DFT results

Q: What does HSE06 give for AuAg₂K₃As₂ in C2/m, #12?
A: The unit-cell volume is 454.3 Å³ and the number of formula units Z is 2.

Q: What does MACE-MPA-0 (machine-learned potential) give for Sn₂GeHfO₈ in Pmmm, #47?
A: The unit-cell volume (12 atoms) is 143.4 Å³.